Simulation summary

LiHfRhSi [#216] by DFT-PBEsol -> cell volume 225.6 Å³, number of formula units Z 4